Simulation summary

With DFT (r2SCAN), we obtain for BaIrAl4Si2 (barium iridium aluminum silicide) [P4/mmm, no. 123] a volume of the unit cell (8 atoms) of 153.4 Å³ and a volume per atom of 19.17 Å³.

Calculations on Hg2Cd4SeS5 [P3m1, no. 156] with PET-OMat-S (machine-learned potential) yield a volume of the unit cell of 324.3 Å³ and a number of formula units Z of 1.

Calculations on SrCu2Sn2 [C2/m] with DFT (r2SCAN) yield a volume of the unit cell of 223.3 Å³, a number of atoms in the cell of 10 and a volume per atom of 22.33 Å³.

With DFT (PBEsol), we obtain for intermetallic Ta2Mo5 [I4/mmm, no. 139] a volume of the unit cell of 222.2 Å³, a number of atoms in the cell of 14 and a volume per atom of 15.87 Å³.

Calculations on Ta2HgBr6 [C2/m] with rev-vdW-DF2 yield a volume of the unit cell (Z = 2) of 506.1 Å³.

Calculations on Ba4B11O20F [Cmc21, no. 36] with SCAN yield a volume of the unit cell of 1735 Å³, a number of formula units Z of 4 and a volume per atom of 12.05 Å³.

Calculations on CdBa3N2O [P4/mmm, no. 123] with hybrid DFT (HSE06) yield a volume of the unit cell (7 atoms) of 161.7 Å³ and a volume per atom of 23.11 Å³.

With DFT (r2SCAN), we obtain for Cu3Rh4O8 [R-3m] a volume of the unit cell (hexagonal axes) of 561.1 Å³ and a number of atoms in the cell of 45.

With DFT (r2SCAN), we obtain for NaCaP (sodium calcium phosphide) [P-62m, no. 189] a volume of the unit cell (9 atoms) of 203.6 Å³.

Calculations on Be3CdO4 (beryllium cadmium oxide) [Amm2, no. 38] with vdW-DF yield a volume of the unit cell (Z = 2) of 161.1 Å³.

Calculations on intermetallic YAu3Ga2 [Imma, no. 74] with DFT (r2SCAN) yield a volume of the unit cell of 461.5 Å³ and a number of atoms in the cell of 24.

With DFT (PBEsol), we obtain for Sr2CuO4 [I4/mmm] a volume of the unit cell (14 atoms) of 179.0 Å³ and a volume per atom of 12.79 Å³.

Calculations on Co3Ni [Pm-3m] with DFT (r2SCAN) yield a volume of the unit cell of 42.79 Å³ and a number of formula units Z of 1.

Calculations on GaAl3P3As [R3m] with MACE-MPA-0+D3(BJ) (machine-learned potential) yield a volume of the unit cell (hexagonal axes) of 499.0 Å³, a number of atoms in the cell of 24 and a volume per atom of 20.79 Å³.

With hybrid DFT (HSE06), we obtain for IrCl2F4 [P-1, no. 2] a volume of the unit cell (7 atoms) of 168.5 Å³.

Calculations on AgCuGeS3 [P1, no. 1] with PET-OMAD-S (machine-learned potential) yield a volume of the unit cell (Z = 1) of 117.8 Å³ and a volume per atom of 19.64 Å³.

Calculations on SrTiO3 [Imma] with DFT (PBEsol) yield a volume of the unit cell of 235.2 Å³ and a number of atoms in the cell of 20.

Calculations on intermetallic VPt [Pm-3m, no. 221] with DFT (r2SCAN) yield a volume of the unit cell (Z = 1) of 30.22 Å³.

Calculations on CaHfMoO6 (calcium hafnium molybdenum oxide) [P312, no. 149] with PET-OMat-S (machine-learned potential) yield a volume of the unit cell (Z = 1) of 123.1 Å³ and a volume per atom of 13.68 Å³.

Calculations on NiCrF6 [R-3] with DFT (PBE) yield a volume of the unit cell (hexagonal axes, 24 atoms) of 292.6 Å³.

Calculations on V5Mo [P4/mmm] with DFT (r2SCAN) yield a volume of the unit cell of 81.67 Å³ and a number of formula units Z of 1.

With BEEF-vdW, we obtain for TlBiTe2 (thallium bismuth telluride) [R3m, no. 160] a volume of the unit cell (hexagonal axes, 12 atoms) of 458.3 Å³.

Calculations on La2AsTe [P4/mmm, no. 123] with r2SCAN+rVV10 yield a volume of the unit cell (4 atoms) of 126.2 Å³.

Calculations on Ga2Si2O7 [P21/c, no. 14] with PBE0 yield a volume of the unit cell (Z = 2) of 242.4 Å³.